DFT results

crystal & space group & functional & result \\
\hline
Pd4Zn3In & R-3m & r²SCAN & average Bader volume per Pd atom 17.3 Å3; average Bader volume per Zn atom 11.6 Å3; average Bader volume per In atom 15.1 Å3 \\
TiNa$_{6}$Cl$_{8}$ & R$\bar{3}$m & r2SCAN+U & average Bader volume per Na atom 9.2 Å3; average Bader volume per Ti atom 12.1 Å3; average Bader volume per Cl atom 34.5 Å3 \\
IrAuTe$_{2}$ & R$\bar{3}$m & r2SCAN+rVV10 & average Bader volume per Au atom 34.3 Å3; average Bader volume per Ir atom 20.2 Å3; average Bader volume per Te atom 26.4 Å3 \\
RhLa$_{2}$SrO$_{6}$ & P2$_{1}$/c & r²SCAN & average Bader volume per La atom 18.7 Å3; average Bader volume per Sr atom 15.3 Å3; average Bader volume per Rh atom 10.9 Å3; average Bader volume per O atom 13.5 Å3 \\
SnCs$_{2}$As & Pbcm & r2SCAN+rVV10 & average Bader volume per Cs atom 37.7 Å3; average Bader volume per Sn atom 36.4 Å3; average Bader volume per As atom 39.6 Å3 \\
Sr6PdAu2N & P21/c & r²SCAN & average Bader volume per Sr atom 23.0 Å3; average Bader volume per Pd atom 44.9 Å3; average Bader volume per Au atom 50.7 Å3; average Bader volume per N atom 23.2 Å3 \\
LiEu2Si3 & C2/m & r²SCAN & average Bader volume per Li atom 3.7 Å3; average Bader volume per Eu atom 21.0 Å3; average Bader volume per Si atom 28.1 Å3 \\
LaPtZn2 & Cmcm & r²SCAN & average Bader volume per La atom 21.8 Å3; average Bader volume per Pt atom 24.4 Å3; average Bader volume per Zn atom 17.0 Å3 \\
NpLaBa$_{2}$S$_{6}$ & P2$_{1}$/c & r2SCAN+rVV10 & average Bader volume per Ba atom 27.6 Å3; average Bader volume per La atom 20.8 Å3; average Bader volume per Np atom 17.9 Å3; average Bader volume per S atom 32.0 Å3 \\
W$_{5}$V$_{4}$Nb$_{2}$ & P$\bar{1}$ & r²SCAN & average Bader volume per Nb atom 15.7 Å3; average Bader volume per V atom 11.6 Å3; average Bader volume per W atom 18.1 Å3 \\
C$_{11}$H$_{17}$CdCl$_{2}$N$_{3}$ & P$\bar{1}$ & r2SCAN+rVV10 & average Bader volume per N atom 12.2 Å3; average Bader volume per H atom 6.4 Å3; average Bader volume per Cd atom 17.1 Å3; average Bader volume per C atom 9.2 Å3; average Bader volume per Cl atom 34.8 Å3 \\
PuK$_{3}$Sb$_{2}$Te$_{6}$ & C2/m & r2SCAN+rVV10 & average Bader volume per K atom 22.7 Å3; average Bader volume per Pu atom 23.7 Å3; average Bader volume per Sb atom 25.3 Å3; average Bader volume per Te atom 47.6 Å3 \\